First-principles data

DFT-r2SCAN run on orthorhombic intermetallic TbMgNi (Cmcm, No. 63) finished: max. phonon frequency = 234 1/cm, average phonon frequency = 136 1/cm, Debye temperature θ_D from the average phonon frequency = 261 K, maximum phonon gap = 0 1/cm, zero-point vibrational energy (ZPVE) = 25.3 meV per atom, c_V(298 K) = 0.297 J g⁻¹ K⁻¹
DFT-r2SCAN run on Ca2CoPt4Ge3 (P-4m2) finished: 4p-projected electron count per Ge site in the occupied bands = 3.1, occupied Ge 4p band center relative to the Fermi level = -3.97 eV
r2SCAN+rVV10 run on Fm-3m ScB12(100) on P21/c TaON(100) (remark: this method failed a lab check: work of separation) finished: work per unit area to separate the interface into two free surfaces = 2.20 J m⁻²
DFT-r2SCAN run on orthorhombic intermetallic NbRh (Pmma, No. 51), (110) surface, 5.1 Å thin film finished: electronic density of states near the Fermi level (within about 0.2 eV) = 0.817 states/eV per atom
optB86b-vdW run on tetragonal V₂LaSi₂C (P4/mmm, No. 123), neutral carbon vacancy (Vac_C), supercell of 24 atoms finished: electronic density of states near the Fermi level (within about 0.4 eV) = 0.745 states/eV per atom
PBEsol+D4 run on tetragonal USiS (P4/nmm, No. 129), neutral silicon vacancy (V_Si), supercell of 24 atoms finished: electronic density of states near the Fermi level (within about 0.4 eV) = 1.734 states/eV per atom, spin polarization around the Fermi energy = 51.03 %, net spin magnetisation per cell = 13.64 μ_B, largest on-site spin moment = 1.440 μ_B
DFT-HSE06 run on ferroelectric orthorhombic HfO₂, magnesium-strontium pair (Mg_Hf–Sr_Hf) (remark: the host may rearrange around Mg_Hf–Sr_Hf(-2)) finished: binding energy E_b (energy cost of separating the pair) for (Mg_Hf-Sr_Hf)′′ formed from Mg_Hf′′ + Sr_Hf× = 1.23 eV
mBEEF run on trigonal CdZn₁₅S₁₀Te₆ (P3m1, No. 156), far configuration finished: theoretical widest DOS gap near the Fermi level E_F = 0.829 eV, theoretical E_gap (HOMO-LUMO) = 0.829 eV